Computed values

Formula, Space group, Case, Functional, Remark, Result
As2SO6, "P21212, #18", p-type carriers, HSE06 with spin–orbit coupling, -, highest power factor over relaxation time (300 K) 5.5 ×10¹⁰ W/(m K² s); highest power factor over relaxation time (600 K) 16 ×10¹⁰ W/(m K² s); highest power factor over relaxation time (900 K) 25 ×10¹⁰ W/(m K² s)
BaV2O6, P-31m, holes, r2SCAN with spin–orbit coupling, -, "highest power factor over relaxation time (with a coefficient of at least 100 microvolt per K, 300 K) 4.4 ×10¹⁰ W/(m K² s)"
MgBeTe2, "P-4m2, #115", n-type carriers, HSE06 with spin–orbit coupling, -, "highest power factor over relaxation time (with a coefficient of at least 100 microvolt per K, 600 K) 32 ×10¹⁰ W/(m K² s)"
HgCd2SeS2, "Cmc21, #36", n-type carriers, r2SCAN with spin–orbit coupling, -, highest power factor over relaxation time (300 K) 1.2 ×10¹⁰ W/(m K² s); highest power factor over relaxation time (600 K) 3.3 ×10¹⁰ W/(m K² s); highest power factor over relaxation time (900 K) 6.1 ×10¹⁰ W/(m K² s)
CdBeTe2, "Pmn21, #31", p-type carriers, r2SCAN with spin–orbit coupling, -, highest power factor over relaxation time (300 K) 5.0 ×10¹⁰ W/(m K² s); highest power factor over relaxation time (600 K) 14 ×10¹⁰ W/(m K² s); highest power factor over relaxation time (900 K) 24 ×10¹⁰ W/(m K² s)
BaSrCr2O8, R-3, electrons, r2SCAN with spin–orbit coupling, "The electrons are so heavy that they may hop rather than move in bands, which the calculation assumes", highest power factor over relaxation time (300 K) 12 ×10¹⁰ W/(m K² s); highest power factor over relaxation time (600 K) 11 ×10¹⁰ W/(m K² s); highest power factor over relaxation time (900 K) 8.9 ×10¹⁰ W/(m K² s)
Mg2AuAlSe4, "I-42m, #121", n-type carriers, HSE06 with spin–orbit coupling, -, highest power factor over relaxation time (300 K) 1.7 ×10¹⁰ W/(m K² s); highest power factor over relaxation time (600 K) 4.7 ×10¹⁰ W/(m K² s); highest power factor over relaxation time (900 K) 8.3 ×10¹⁰ W/(m K² s)
Sr3Ca2Si2N6, "C2/c, #15", n-type carriers, HSE06 with spin–orbit coupling, -, highest power factor over relaxation time (300 K) 2.7 ×10¹⁰ W/(m K² s); highest power factor over relaxation time (600 K) 7.1 ×10¹⁰ W/(m K² s); highest power factor over relaxation time (900 K) 12 ×10¹⁰ W/(m K² s)
PtIn6Ge2O9, "Fm-3m, #225", p-type carriers, HSE06 with spin–orbit coupling, -, highest power factor over relaxation time (300 K) 15 ×10¹⁰ W/(m K² s); highest power factor over relaxation time (600 K) 17 ×10¹⁰ W/(m K² s); highest power factor over relaxation time (900 K) 18 ×10¹⁰ W/(m K² s)
Ba6Te5Se, "C2/m, #12", n-type carriers, HSE06 with spin–orbit coupling, -, highest power factor over relaxation time (300 K) 10 ×10¹⁰ W/(m K² s); highest power factor over relaxation time (600 K) 27 ×10¹⁰ W/(m K² s); highest power factor over relaxation time (900 K) 44 ×10¹⁰ W/(m K² s)
YBiS3, "P21/m, #11", n-type carriers, r2SCAN with spin–orbit coupling, -, highest power factor over relaxation time (300 K) 9.7 ×10¹⁰ W/(m K² s); highest power factor over relaxation time (600 K) 22 ×10¹⁰ W/(m K² s); highest power factor over relaxation time (900 K) 31 ×10¹⁰ W/(m K² s)
AlSiTe3, "P-31m, #162", n-type carriers, HSE06 with spin–orbit coupling, -, highest power factor over relaxation time (300 K) 13 ×10¹⁰ W/(m K² s); highest power factor over relaxation time (600 K) 40 ×10¹⁰ W/(m K² s); highest power factor over relaxation time (900 K) 65 ×10¹⁰ W/(m K² s)
RbC4N5, P21/c, electrons, HSE06 with spin–orbit coupling, "The electrons are so heavy that they may hop rather than move in bands, which the calculation assumes", highest power factor over relaxation time (300 K) 4.6 ×10¹⁰ W/(m K² s); highest power factor over relaxation time (600 K) 4.6 ×10¹⁰ W/(m K² s); highest power factor over relaxation time (900 K) 4.3 ×10¹⁰ W/(m K² s)
PtSiS, "Pca21, #29", p-type carriers, HSE06 with spin–orbit coupling, -, highest power factor over relaxation time (300 K) 23 ×10¹⁰ W/(m K² s); highest power factor over relaxation time (600 K) 57 ×10¹⁰ W/(m K² s); highest power factor over relaxation time (900 K) 87 ×10¹⁰ W/(m K² s)
BaAgAs, "P63/mmc, #194", n-type carriers, r2SCAN with spin–orbit coupling, "The undoped crystal's own electrons and holes change the coefficient by 10 μV/K or more up to 10¹⁸ per cm³ at 600 K and up to 10¹⁹ at 900 K, and the second set's often at heavier doping and lower temperature too. Those values, of which some even have their sign reversed, hang on the gap, and on giving electrons and holes the same relaxation time. r2SCAN usually makes a gap too narrow. HSE06 gives these bands a gap of 0.65 eV", highest power factor over relaxation time (300 K) 18 ×10¹⁰ W/(m K² s); highest power factor over relaxation time (600 K) 56 ×10¹⁰ W/(m K² s); highest power factor over relaxation time (900 K) 96 ×10¹⁰ W/(m K² s)
Ca4SbPO, "I4mm, #107", n-type carriers, r2SCAN with spin–orbit coupling, -, "highest power factor over relaxation time (with a coefficient of at least 100 microvolt per K, 600 K) 7.8 ×10¹⁰ W/(m K² s)"